Computed values

crystal  space group  functional  conventional cell volume (Z = 2) [Å³]
RhPt2In4  C2/m  PET-OMat-S (machine-learned potential)  301.2
wurtzite gallium monophosphide  -  PET-OMat-S (machine-learned potential)  83.62